Compound	Symmetry	System	Functional	Remark	Result
ZnHgMg2Se4	R3m, rhombohedral	keeping the Mg2HgZnS4 lattice	DFT (PBEsol)	-	mean distance to the closest neighbouring atom 2.417 Å; ⟨d⟩ from the Se site to its 4 NNs 2.444 Å
Ru4Ir4Ni	I4/mmm	(001) surface, 7.5 Å film	r2SCAN meta-GGA	-	mean distance to the closest neighbouring atom 2.557 Å; film thickness t from the outermost nuclear positions 5.533 Å; shortest interatomic distance 2.525 Å
CrB-type YGe	-	(110) slab, film 3.9 angstroms in thickness	r2SCAN meta-GGA	-	mean distance to the closest neighbouring atom 2.855 Å; film thickness t from the outermost nuclear positions 2.341 Å; shortest interatomic distance 2.786 Å
CdGe2ZnO4	Imm2, orthorhombic	keeping the CdSn2ZnO4 lattice	r2SCAN+rVV10	-	mean distance to the closest neighbouring atom 2.081 Å; ⟨d⟩ from the Ge site to its 4 NNs 2.073 Å
MgBa2F6	-	(100) slab, ~8 Å thick, indexed on the ordered crystal's axes, outermost F replaced by Br	DFT (PBEsol)	-	mean distance to the closest neighbouring atom 2.264 Å; separation of the outermost nuclei along the surface normal 8.608 Å; distance from a substituted site to the nearest host atom in the film 3.064 Å
LaGaH4F2	I4/mmm	on the lattice of LuGaH4F2	DFT (PBEsol)	-	mean distance to the closest neighbouring atom 1.764 Å; ⟨d⟩ from the La site to its 6 NNs 2.143 Å
V5Nb	P-3m1, trigonal	(10-10) slab, film 11.1 angstroms in thickness	r2SCAN meta-GGA	-	mean distance to the closest neighbouring atom 2.465 Å; film thickness t from the outermost nuclear positions 9.630 Å; shortest interatomic distance 2.247 Å
Hg4SiGe3	R3m, rhombohedral	keeping the Sn4SiGe3 lattice	r2SCAN meta-GGA	-	mean distance to the closest neighbouring atom 2.694 Å; ⟨d⟩ from the Hg site to its 4 NNs 2.942 Å
CuRu4Ti3	R-3m, rhombohedral	keeping the Ti3Ru4Al lattice	r2SCAN meta-GGA	-	mean distance to the closest neighbouring atom 2.592 Å; ⟨d⟩ from the Cu site to its 8 NNs 2.657 Å
Ni5ZrSc4	P4/mmm, tetragonal	(101) slab, film 6.1 angstroms in thickness	r2SCAN meta-GGA	-	mean distance to the closest neighbouring atom 2.554 Å; film thickness t from the outermost nuclear positions 5.257 Å; shortest interatomic distance 2.333 Å
WV3CN2	Imm2, orthorhombic	biaxially strained by +2.4% in the (010) plane, cell otherwise fixed	r2SCAN meta-GGA	-	mean distance to the closest neighbouring atom 2.061 Å; smallest first-neighbour distance of nitrogen 2.072 Å; first-shell N bond distance (max.) 2.175 Å
ZnCrTi2	P4/mmm, tetragonal	(110) slab, film 6.5 angstroms in thickness	r2SCAN meta-GGA	-	mean distance to the closest neighbouring atom 2.560 Å; film thickness t from the outermost nuclear positions 4.354 Å; shortest interatomic distance 2.447 Å
Au2SiSb	R-3m, rhombohedral	keeping the Au2GeSb lattice	r2SCAN meta-GGA	-	mean distance to the closest neighbouring atom 2.697 Å; ⟨d⟩ from the Si site to its 6 NNs 2.620 Å
CoAlGe	P4/nmm	(100) surface, 9.7 Å film	r2SCAN meta-GGA	-	mean distance to the closest neighbouring atom 2.364 Å; film thickness t from the outermost nuclear positions 8.210 Å; shortest interatomic distance 2.295 Å
PtPd3CoMo5	Pmm2, orthorhombic	keeping the Cu5CoPd3Pt lattice	r2SCAN meta-GGA	-	mean distance to the closest neighbouring atom 2.568 Å; ⟨d⟩ from the Mo site to its 12 NNs 2.645 Å
Ge3Si2C	P3m1, trigonal	+4.5% shear deformation between [11-20] and [0001]	r2SCAN meta-GGA	-	mean distance to the closest neighbouring atom 2.184 Å; smallest first-neighbour distance of carbon 2.004 Å; first-shell C bond distance (max.) 2.231 Å
CsRb2RhO4	I-4m2	-3% uniaxial strain along [001], other dimensions held	HSE06 hybrid DFT	-	mean distance to the closest neighbouring atom 2.262 Å; smallest first-neighbour distance of oxygen 1.836 Å; first-shell O bond distance (max.) 1.836 Å
Sc3In2N5	R3m, rhombohedral	keeping the In2Ga3N5 lattice	r2SCAN meta-GGA	-	mean distance to the closest neighbouring atom 2.032 Å; ⟨d⟩ from the Sc site to its 4 NNs 2.025 Å
InAgAu	I4mm, tetragonal	(110) slab, film 7.6 angstroms in thickness	r2SCAN meta-GGA	-	mean distance to the closest neighbouring atom 2.903 Å; film thickness t from the outermost nuclear positions 5.524 Å; shortest interatomic distance 2.875 Å
TaFeSr2O6	-	(010) slab, thickness of about 11 Å, with substitution of the outermost O by S	DFT (PBEsol)	-	mean distance to the closest neighbouring atom 2.079 Å; separation of the outermost nuclei along the surface normal 11.84 Å; distance from a substituted site to the nearest host atom in the film 2.106 Å
HgAuF5	C2/m, monoclinic	-	DFT (PBEsol)	doubtful	mean distance to the closest neighbouring atom 2.030 Å; b 4.215 Å; c 6.727 Å; β (conventional cell) 127.2 degrees; ⟨d⟩ from the Au site to its 6 NNs 2.121 Å
Sn2Al3FeY3	P-62m, hexagonal	(10-10) slab, film 6.2 angstroms in thickness	r2SCAN meta-GGA	-	mean distance to the closest neighbouring atom 2.741 Å; film thickness t from the outermost nuclear positions 4.668 Å; shortest interatomic distance 2.554 Å
face-centered cubic Al	-	+1.12% shear deformation between [001] and [110]	r2SCAN meta-GGA	-	mean distance to the closest neighbouring atom 2.813 Å; smallest first-neighbour distance of aluminum 2.813 Å; first-shell Al bond distance (max.) 2.836 Å
Zr2Mo2CN3	Imm2	+1% uniaxial strain along [010], other dimensions held	r2SCAN meta-GGA	-	mean distance to the closest neighbouring atom 2.198 Å; smallest first-neighbour distance of carbon 2.124 Å; first-shell C bond distance (max.) 2.356 Å